According to r²SCAN+rVV10 with HSE06 band edges, a film of PaN (100) on NaMgF3 (101) (remark: this method failed a lab check: a barrier's change between two metals on one substrate) has an n-type Schottky barrier height of 1.52 eV and a p-type Schottky barrier height of 8.09 eV.